Calculated properties

| Compound | Symmetry | System | Theory | Remark | Result | experiment |
|---|---|---|---|---|---|---|
| BaCo4Sn12 | Im-3 | - | DFT (r2SCAN) | - | formation energy relative to the convex hull 140 meV per atom; E_coh 3.52 eV/atom; total density of states (TDOS) at E_F 0.46 per eV per atom; bare Sommerfeld coefficient 18.5 mJ/(mol K²); mass per unit volume 7.47 g/cm³; heat of formation with spin-orbit effects included 0.017 eV/atom | - |
| Sr3Ni4In4 | I-43m | - | DFT (r2SCAN) | - | formation energy relative to the convex hull 43 meV per atom; E_coh 3.39 eV/atom; total density of states (TDOS) at E_F 0.57 per eV per atom; bare Sommerfeld coefficient 14.9 mJ/(mol K²); mass per unit volume 6.41 g/cm³ | - |
| Co6NiGe4 | P3m1 | - | PBEsol+DMFT | - | linear specific heat coefficient γ 43.55 mJ/(mol K²) | - |
| Sc2TcGe2 | P4/mbm | element: Tc, at: Z | r2SCAN, harmonic | - | edge wavenumber ratio ν_high/ν_low for the first gap in the r2SCAN lattice vibration spectrum (1 in the absence of a gap) 1; r2SCAN-calculated energy of zero-point motion 35.8 meV per atom; r²SCAN-calculated S_vib at 298 K 149.5 J/(mol K); lowest phonon at Z (negative if imaginary) by r2SCAN 48 cm⁻¹; r2SCAN Tc-projected mean phonon frequency ⟨ω⟩ 152 1/cm; Tc-sublattice mean force constant at the r2SCAN level 154 N/m | - |
| Y3GeSe2 | Immm | - | DFT (r2SCAN) | - | formation energy relative to the convex hull 0.0 meV per atom; E_coh 5.37 eV/atom; total density of states (TDOS) at E_F 0.27 per eV per atom; bare Sommerfeld coefficient 3.84 mJ/(mol K²); mass per unit volume 5.59 g/cm³ | - |
| zinc-blende aluminum arsenide (AlAs) | - | - | r2SCAN+rVV10, quasi-harmonic to first order, at constant pressure, with the electrons' part, if any | - | heat capacity at constant pressure at 300 K (r2SCAN) 44.0 J/(mol K) | heat capacity = 46 J/(mol K) (single crystal) |
| Hf3Pd4P3 | Pnma | - | DFT (r2SCAN) | - | formation energy relative to the convex hull 26 meV per atom; E_coh 5.59 eV/atom; total density of states (TDOS) at E_F 0.43 per eV per atom; bare Sommerfeld coefficient 10.2 mJ/(mol K²); mass per unit volume 11.28 g/cm³; heat of formation with spin-orbit effects included -1.019 eV/atom | - |
| pseudowollastonite-type SrGeO3 | C2/c | - | DFT (r2SCAN) | - | molar heat capacity at constant volume at 50 K 20.5 J/(mol K); molar heat capacity at constant volume at 100 K 49.5 J/(mol K); molar heat capacity at constant volume at 200 K 80.5 J/(mol K); molar heat capacity at constant volume at 298 K 96.5 J/(mol K); molar heat capacity at constant volume at 600 K 115.0 J/(mol K); molar heat capacity at constant volume at 1000 K 121.0 J/(mol K) | - |
| Co2Ni | P-3m1 | - | DFT (r2SCAN) | - | formation energy relative to the convex hull 39 meV per atom; E_coh 4.69 eV/atom; total density of states (TDOS) at E_F 0.82 per eV per atom; bare Sommerfeld coefficient 5.79 mJ/(mol K²); mass per unit volume 9.20 g/cm³ | - |
| L21 NdAg2In | - | - | DFT (r2SCAN) | - | S_vib(50 K) 39.6 J/(mol K); S_vib(100 K) 90.8 J/(mol K); S_vib(200 K) 154.4 J/(mol K); S_vib(298 K) 193.2 J/(mol K); S_vib(600 K) 262.4 J/(mol K); S_vib(1000 K) 313.2 J/(mol K) | - |
| MnGaCr4S8 | F-43m | - | DFT (r2SCAN) | - | S_vib(50 K) 20 J/(mol K); S_vib(100 K) 85 J/(mol K); S_vib(200 K) 234 J/(mol K); S_vib(298 K) 351 J/(mol K); S_vib(600 K) 580 J/(mol K); S_vib(1000 K) 755 J/(mol K) | - |
| NbSi5C6 | P3m1 | - | PBEsol+DMFT | - | linear specific heat coefficient γ 14.32 mJ/(mol K²) | - |
| Cr5B6 | Cmmm | - | DFT (r2SCAN) | - | formation energy relative to the convex hull 13 meV per atom; E_coh 5.35 eV/atom; total density of states (TDOS) at E_F 0.48 per eV per atom; bare Sommerfeld coefficient 12.4 mJ/(mol K²); mass per unit volume 6.04 g/cm³ | - |
| Ba2SrRuO6 | Fm-3m | - | PBEsol+DMFT | - | linear specific heat coefficient γ 63.67 mJ/(mol K²) | - |
| Hf10CuSb5 | I422 | - | DFT (r2SCAN) | - | formation energy relative to the convex hull 0.0 meV per atom; E_coh 5.55 eV/atom; total density of states (TDOS) at E_F 0.48 per eV per atom; bare Sommerfeld coefficient 18.2 mJ/(mol K²); mass per unit volume 12.25 g/cm³; heat of formation with spin-orbit effects included -0.535 eV/atom | - |
| Sc4O5 | I4/m | - | r2SCAN, harmonic | - | edge wavenumber ratio ν_high/ν_low for the first gap in the r2SCAN lattice vibration spectrum (1 in the absence of a gap) 1.11; r2SCAN-calculated energy of zero-point motion 63.9 meV per atom; r²SCAN-calculated S_vib at 298 K 152.1 J/(mol K) | - |
| Rb5Au4 | P21/c | - | DFT (r2SCAN) | - | formation energy relative to the convex hull 0.0 meV per atom; E_coh 2.24 eV/atom; total density of states (TDOS) at E_F 0.50 per eV per atom; bare Sommerfeld coefficient 10.53 mJ/(mol K²); mass per unit volume 5.79 g/cm³; heat of formation with spin-orbit effects included -0.260 eV/atom | - |
| Rh3Sn | P63/mmc | - | r2SCAN, harmonic, at constant volume | - | harmonic heat capacity C_V at 298 K (r2SCAN) 95.2 J/(mol K) | - |
| Sr3Ag2Ga4 | C2/m | - | DFT (r2SCAN) | - | formation energy relative to the convex hull 52 meV per atom; E_coh 2.94 eV/atom; total density of states (TDOS) at E_F 0.46 per eV per atom; bare Sommerfeld coefficient 9.72 mJ/(mol K²); mass per unit volume 5.50 g/cm³ | - |
| Hf2Fe2In | P4/mbm | - | PBEsol+DMFT | - | linear specific heat coefficient γ 26.585 mJ/(mol K²) | - |
| Ta2W2Mo | I4mm | +1% uniaxial deformation along [100] | PBEsol+DMFT | - | linear specific heat coefficient γ 5.815 mJ/(mol K²) | - |
| Ca2AgAu3 | Cm | - | DFT (r2SCAN) | - | formation energy relative to the convex hull 15 meV per atom; E_coh 3.55 eV/atom; total density of states (TDOS) at E_F 0.30 per eV per atom; bare Sommerfeld coefficient 4.20 mJ/(mol K²); mass per unit volume 9.60 g/cm³; heat of formation with spin-orbit effects included -0.663 eV/atom | - |
| Pd3Sn | R-3m | - | PBEsol+DMFT | - | linear specific heat coefficient γ 1.524 mJ/(mol K²) | - |
| Sc2CrAuC | P4/mmm | - | DFT (r2SCAN) | - | formation energy relative to the convex hull 21 meV per atom; E_coh 5.10 eV/atom; total density of states (TDOS) at E_F 0.38 per eV per atom; bare Sommerfeld coefficient 4.50 mJ/(mol K²); mass per unit volume 7.22 g/cm³; heat of formation with spin-orbit effects included -0.596 eV/atom | - |
| a-Ti–Pb–O (26.7 at.% Ti, 9.9 at.% Pb and 63.4 at.% O) | - | - | r2SCAN+rVV10 | a learned potential made the glass | vibrational entropy S_vib at 300 K 2.54 k_B per atom; vibrational zero-point energy 67.3 meV per atom | - |
| PtAg3 | Pm-3m | - | DFT (r2SCAN) | - | molar heat capacity at constant volume at 50 K 46.0 J/(mol K); molar heat capacity at constant volume at 100 K 79.2 J/(mol K); molar heat capacity at constant volume at 200 K 94.0 J/(mol K); molar heat capacity at constant volume at 298 K 97.2 J/(mol K); molar heat capacity at constant volume at 600 K 99.2 J/(mol K); molar heat capacity at constant volume at 1000 K 99.6 J/(mol K) | - |
| MgCu2-type ScNi2 | - | - | DFT (r2SCAN) | - | molar heat capacity at constant volume at 50 K 14.7 J/(mol K); molar heat capacity at constant volume at 100 K 42.0 J/(mol K); molar heat capacity at constant volume at 200 K 63.3 J/(mol K); molar heat capacity at constant volume at 298 K 69.3 J/(mol K); molar heat capacity at constant volume at 600 K 73.5 J/(mol K); molar heat capacity at constant volume at 1000 K 74.4 J/(mol K) | - |
| trifluorosulfonium tetrafluoroborate ((SF3)(BF4)) | R3m | - | a learned potential, harmonic, on a structure that the potential relaxed and DFT didn't | - | ω_upper/ω_lower of the lowest phonon gap (MLIP, 1 if none) 1.21; MLIP zero-point energy E_ZPE 81.4 meV per atom; vibrational entropy at 298 K from a machine-learning potential 217.8 J/(mol K) | - |
| Ba2SrSn2As4 | C2/m | - | r2SCAN+rVV10 | - | formation energy relative to the convex hull 115 meV per atom; E_coh 3.74 eV/atom; total density of states (TDOS) at E_F 0.12 per eV per atom; bare Sommerfeld coefficient 2.61 mJ/(mol K²); mass per unit volume 5.42 g/cm³; heat of formation with spin-orbit effects included -0.895 eV/atom | - |
| MgZnS2 | Pmn21 | - | r2SCAN+rVV10, harmonic, at constant volume | - | harmonic heat capacity C_V at 298 K (r2SCAN) 88.4 J/(mol K) | - |
| tristrontium silicate (Sr3SiO5) | P4/ncc | - | DFT (r2SCAN) | - | S_vib(50 K) 17.1 J/(mol K); S_vib(100 K) 62.1 J/(mol K); S_vib(200 K) 145.8 J/(mol K); S_vib(298 K) 210.6 J/(mol K); S_vib(600 K) 345.6 J/(mol K); S_vib(1000 K) 454.5 J/(mol K) | - |
| V2Fe4Al3 | P-3m1 | - | DFT (r2SCAN) | - | formation energy relative to the convex hull 35 meV per atom; E_coh 4.54 eV/atom; total density of states (TDOS) at E_F 0.46 per eV per atom; bare Sommerfeld coefficient 9.81 mJ/(mol K²); mass per unit volume 6.06 g/cm³ | - |